DFT results

Within r2SCAN, the (112) facet of Ti2P (Pnma, no. 62) is found to have a workfunction of 3.66 eV.

The (151) facet of TaNb2Mo2 (Cmcm, no. 63) was studied in r2SCAN, where its workfunction equals 4.58 eV.

The (111) facet of Cu3SiO4 (I-42m, no. 121) (top layer O, then 2 Cu) was studied in r2SCAN, where its workfunction equals 5.20 eV.

Within r2SCAN, the (110) surface of YZnGa2 (Cmcm) is found to have a workfunction of 3.41 eV.